Computed values

We ran DFT-PBEsol on Pt3Ni4 (C2/m) and found that its cell volume is 175.2 Å³ and its number of atoms in the cell is 14.